DFT results

When rhombohedral Sb10Te3 [R-3m, #166] is calculated with r2SCAN+D4, the volume of the unit cell (hexagonal axes) is 1234 Å³ and the number of atoms in the cell is 39.

We ran PET-OMat-S (machine-learned potential) on trigonal ordered Si0.5Sn0.5 [P3m1, #156] and found that its unit cell volume is 559.5 Å³ and its number of atoms in the cell is 20.